{"compound": "WBe12", "space_group": "I4/mmm", "method": "r2SCAN", "W-5d N(EF) per eV per W atom": 0.46}
{"compound": "Ca₃Mg₉Rh₂", "space_group": "Immm", "method": "r2SCAN", "Im ε_inter at ħω = 0.5 eV": 115, "Im ε_inter at ħω = 0.75 eV": 57, "Im ε_inter at ħω = 1 eV": 33, "Im ε_inter at ħω = 1.25 eV": 19, "Im ε_inter at ħω = 1.5 eV": 14, "Im ε_inter at ħω = 2 eV": 9.4}
{"compound": "Rb₄Ir₄Pt₄Ge₃SiAs₄ (010) surface", "space_group": "C2", "method": "r2SCAN", "γ_surf [J/m^2]": 0.34}
{"compound": "La₂Pt₆BSb", "space_group": "Cm", "method": "r2SCAN", "ΔEf [eV atom⁻¹]": -0.91}
{"compound": "Ti₄WCo₅", "space_group": "P4/mmm", "method": "r2SCAN", "per-atom electron population of the occupied Ti(3d) states": 2.9, "centroid of the occupied Ti 3d PDOS (EF = 0) [eV]": -2.36, "per-atom electron population of the occupied W(5d) states": 5.1, "centroid of the occupied W 5d PDOS (EF = 0) [eV]": -3.15, "per-atom electron population of the occupied Co(3d) states": 7.7, "centroid of the occupied Co 3d PDOS (EF = 0) [eV]": -2.81}
{"compound": "Ca₃AlN", "space_group": "Pm3̄m", "method": "r2SCAN", "ΔEf [eV atom⁻¹]": -0.59}
{"compound": "ScGaAl", "space_group": "P6̄m2", "method": "r2SCAN", "per-atom electron population of the occupied Sc(3d) states": 2.0, "centroid of the occupied Sc 3d PDOS (EF = 0) [eV]": -1.87, "per-atom electron population of the occupied Ga(4s) states": 1.0, "centroid of the occupied Ga 4s PDOS (EF = 0) [eV]": -7.41, "per-atom electron population of the occupied Ga(4p) states": 2.4, "centroid of the occupied Ga 4p PDOS (EF = 0) [eV]": -3.36}
{"compound": "YFeW₂O₈", "space_group": "P1̄", "method": "HSE06", "largest sphere-integrated Fe moment magnitude [μ_B]": 3.35, "largest sphere-integrated W moment magnitude [μ_B]": 0.37}
{"compound": "OsIn₃", "space_group": "P4₂/mnm", "method": "PBEsol", "V/N [A^3/atom]": 22.3}
{"compound": "C₅H₆N₁₀O", "space_group": "P1̄", "method": "r2SCAN+rVV10", "electric field gradient Vzz at O [×10²¹ V/m²]": 20.1, "asymmetry parameter η of the O EFG tensor": 0.47, "unsigned quadrupole coupling constant (QCC) of O [MHz]": 12.5, "highest-frequency O NQR line [MHz]": 3.60}
{"compound": "La₂Ir₂Al", "space_group": "Cmce", "method": "r2SCAN", "Im ε_inter at ħω = 0.5 eV": 56, "Im ε_inter at ħω = 0.75 eV": 34, "Im ε_inter at ħω = 1 eV": 28, "Im ε_inter at ħω = 1.25 eV": 24, "Im ε_inter at ħω = 1.5 eV": 23, "Im ε_inter at ħω = 2 eV": 18}
{"compound": "LaSc₂MgPt₂", "space_group": "P3̄m1", "method": "r2SCAN", "⟨q_Bader⟩(La) [e]": 1.41, "⟨q_Bader⟩(Sc) [e]": 1.47, "⟨q_Bader⟩(Mg) [e]": 1.38, "⟨q_Bader⟩(Pt) [e]": -2.86}
{"compound": "Ag₃Ru₄Te₈SeCl", "space_group": "Pm", "method": "r2SCAN", "V/N [A^3/atom]": 22.9}
{"compound": "Ta4Rh5Sb5", "space_group": "I-4", "method": "r2SCAN", "C11 [GPa]": 231, "C12 [GPa]": 117, "C13 [GPa]": 124, "C33 [GPa]": 233, "C44 [GPa]": 72.9, "C66 [GPa]": 61.6}
{"compound": "C7H7CuINO2", "space_group": "P21/c", "method": "HSE06", "theoretical minimum direct band gap [eV]": 1.97, "theoretical band gap with SOC [eV]": 1.91, "theoretical spin-orbit-corrected direct band-gap energy [eV]": 1.91}
{"compound": "Rb₂SnAsH", "space_group": "P2₁/m", "method": "r2SCAN+rVV10", "ΔE(VB1–VB2) [eV]": 0.87}
{"compound": "thortveitite-type Mn₂P₂O₇", "method": "HSE06+D3", "remark": "D3 may have made this false", "m_spin(Mn) [μ_B]": 4.24}
{"compound": "ZnCd₄S₄Se", "space_group": "P1", "method": "optB88-vdW", "theoretical lowest direct band-gap energy E_dir [eV]": 1.167}
{"compound": "La₂NBr₂F", "space_group": "Ibam", "system": "gap: G0W0, wavelength: 589, thickness: 500", "method": "r2SCAN with independent particles and G0W0's gap, at 589 nm", "n at 589 nm (for ħω < direct Eg)": 2.08, "refractive-index anisotropy Δn at 589 nm (when below the direct energy gap)": 0.061}
{"compound": "Sr₂FeF₇", "space_group": "P2₁/c", "method": "r2SCAN+U", "average Sr vibrational frequency ωav [cm^-1]": 143, "average Fe vibrational frequency ωav [cm^-1]": 264, "average F vibrational frequency ωav [cm^-1]": 281}
{"compound": "Lu₂MgSe₄", "space_group": "Fd3̄m", "method": "r2SCAN+rVV10", "bulk modulus [GPa]": 61}
{"compound": "diamond (C)", "method": "LDA", "remark": "of the electrons alone, at long wavelengths", "optical refractive index": 2.40, "optical birefringence": 0.000, "lab value": "refractive index = 2.417 (diamond, average index); C (graphite, P63/mmc): size of the birefringence = 0.5 (single crystal)"}
{"compound": "HfSiC₂", "space_group": "P3m1", "system": "uniaxial [0001] strain of +1%, laterally clamped", "method": "MN12-SX", "theoretical lowest direct band-gap energy E_dir [eV]": 2.083}
{"compound": "Ti₃NbAl₁₂", "space_group": "Im3̄m", "method": "LDA", "DOS within ~0.4 eV of EF [states/eV per atom]": 0.589}